Calculated properties

RaIn4Se7 (P31); r2SCAN meta-GGA; unit cell volume (36 atoms) 1152 Å³
CaNdV2O5 (No. 123); DFT (PBEsol); unit cell volume (9 atoms) 103.5 Å³
Cu2InAlO4 (P2/m); MACE-MPA-0 (machine-learned potential); unit cell volume 98.17 Å³; number of formula units Z 1
Sr2Ir (Fm-3m); DFT (PBEsol); cell volume (Z = 4) 361.7 Å³
Th4Fe13Sn5 (No. 127); r2SCAN meta-GGA; cell volume V (Z = 2) 826.8 Å³
Fe4SnGe7 (No. 38); SevenNet-l3i5 (machine-learned potential); volume of the conventional unit cell (24 atoms) 362.5 Å³
BiSbTe (No. 62); r2SCAN+rVV10; volume of the unit cell (12 atoms) 397.1 Å³
LiScZrO4 (No. 26); r2SCAN meta-GGA; cell volume 166.6 Å³; number of formula units Z 2
AlGa3Se6 (No. 8); r2SCAN+SOC; volume of the unit cell 561.7 Å³; number of formula units Z 2
Y(AsF6)(BF4)2 (No. 11); r2SCAN meta-GGA; unit cell volume (Z = 2) 430.2 Å³; volume per atom 11.95 Å³
K2HOCl (No. 11); HSE06 hybrid DFT; volume of the unit cell (Z = 2) 216.5 Å³
V2SiN2S2 (No. 187); DFT-LDA; volume of the conventional unit cell 77.80 Å³; number of formula units Z 1
CaPdCl4 (No. 113); r2SCAN+rVV10; unit-cell volume (12 atoms) 305.9 Å³
Sc2TaMn2 (No. 65); r2SCAN meta-GGA; unit cell volume (Z = 2) 186.9 Å³
TaNi6Al (P4/mmm); r2SCAN meta-GGA; unit cell volume 91.68 Å³; number of atoms in the cell 8
Rb2LiIrBr6 (P-3m1); r2SCAN+SOC; unit-cell volume (10 atoms) 305.5 Å³
HfSiO4 (hafnium orthosilicate) (No. 216); MACE-MPA-0+D3(BJ) (machine-learned potential); cell volume 558.2 Å³; number of atoms in the cell 24
InGa7 (No. 139); r2SCAN meta-GGA; unit cell volume (16 atoms) 304.0 Å³
ilmenite zinc tin trioxide; r2SCAN+rVV10; unit-cell volume (hexagonal axes, 30 atoms) 338.7 Å³
CaLa3Co3C3 (Amm2); r2SCAN meta-GGA; volume of the unit cell 413.4 Å³; number of formula units Z 2
CrPtF6 (No. 2); DFT (PBEsol); volume of the conventional unit cell 98.42 Å³; number of formula units Z 1
Cd4As2I3 (No. 205); DFT (PBEsol); volume of the conventional unit cell 2178 Å³; number of formula units Z 8
Er(OH)3 (erbium(III) hydroxide) (No. 176); r2SCAN meta-GGA; volume of the conventional unit cell 116.2 Å³; number of atoms in the cell 14
Si2GeC (P63mc); DFT (PBE); cell volume 123.9 Å³; number of atoms in the cell 8
Ba2OsBiO6 (No. 148); SevenNet-l3i5+D3(BJ) (machine-learned potential) (remark: not the ground state); volume of the unit cell (hexagonal axes) 465.2 Å³; number of atoms in the cell 30; volume per atom 15.51 Å³
Sr5Se4Te (No. 87); HSE06 hybrid DFT; unit cell volume 643.5 Å³; number of formula units Z 2
TlHgCl3 (Pnma); AM05 (remark: it relaxed far from the starting structure); cell volume V 650.2 Å³; number of formula units Z 4; volume per atom 32.51 Å³
CrWF6 (No. 148); r2SCAN+U; cell volume (hexagonal axes, Z = 3) 310.1 Å³
AgPbBrCl2 (Pm); PET-MAD-S 1.6 (machine-learned potential); conventional cell volume 167.7 Å³; number of formula units Z 1
COSe (No. 160); r2SCAN+D3(BJ); cell volume (hexagonal axes, Z = 3) 207.4 Å³
MgZnTe2 (No. 122); PET-MAD-S 1.6+D3(BJ) (machine-learned potential); volume of the unit cell 486.7 Å³; number of atoms in the cell 16; volume per atom 30.42 Å³
ScCu2InO4 (No. 10); DFT (PBE); cell volume 109.9 Å³; number of atoms in the cell 8; volume per atom 13.73 Å³